Calculated properties

trigonal InGa3N3As (No. 156) by PBEsol → unit cell volume (Z = 1) 118.9 Å³
monoclinic MgSb2F8 (No. 12) by HSE06+D3(BJ) → unit cell volume (22 atoms) 311.0 Å³
monoclinic Ga2AlP2As (No. 8) by PBEsol → unit cell volume 252.3 Å³, number of atoms in the cell 12
Zr2SC MAX phase (No. 194) by MACE-MPA-0 (machine-learned potential) → unit cell volume 124.0 Å³, number of atoms in the cell 8
In2PAs (P3m1) by SevenNet-l3i5 (machine-learned potential) → unit cell volume 336.1 Å³, number of formula units Z 3
orthorhombic HfCoZn (No. 63) by r2SCAN → unit cell volume 177.7 Å³, number of atoms in the cell 12
orthorhombic TaNbS5 (No. 38) by PET-OMat-S (machine-learned potential) → unit cell volume 349.6 Å³, number of formula units Z 2
trigonal BaPbSO6 (No. 149) by PBEsol → unit cell volume (9 atoms) 130.7 Å³
orthorhombic Ir8AgPtCu2 (No. 44) by vdW-DF-cx → unit cell volume 339.7 Å³, number of atoms in the cell 24, volume per atom 14.16 Å³
tetragonal ScZrRu3Ni3 (No. 115) by PET-OMat-S (machine-learned potential) → unit cell volume 113.3 Å³, number of formula units Z 1
orthorhombic TiWO5 (No. 38) by r2SCAN → unit cell volume (14 atoms) 180.7 Å³
orthorhombic LaScO3 (Pnma) by LDA → unit cell volume 255.6 Å³, number of atoms in the cell 20